Calculated properties

[PET-OMat-S (machine-learned potential)] LaMn7O12 (Im-3): conventional cell volume = 434.9 Å³, number of formula units Z = 2, volume per atom = 10.87 Å³
[optB88-vdW] Cd₂Sn₂As₃Sb (C2): conventional cell volume = 494.2 Å³, number of formula units Z = 2
[r2SCAN+rVV10] Tl₃NdPm₂Te₆ (C2/m): unit cell volume (Z = 2) = 853.9 Å³, volume per atom = 35.58 Å³
[PET-OMat-S (machine-learned potential)] CuInSe2 (R3m): unit cell volume (hexagonal axes, Z = 3) = 303.6 Å³
[DFT (r2SCAN)] iron orthotantalate (Pca2₁): cell volume = 264.7 Å³, number of formula units Z = 4
[PET-OMAD-S (machine-learned potential)] Ga3Al2Sb5 (I-4m2): unit cell volume = 575.2 Å³, number of formula units Z = 2, volume per atom = 28.76 Å³
[hybrid DFT (HSE06)] Au2Si (Fm-3m): unit cell volume = 215.1 Å³, number of formula units Z = 4
[DFT (r2SCAN)] HfNbMoAu (P4/nmm): cell volume V = 143.7 Å³, number of formula units Z = 2, volume per atom = 17.96 Å³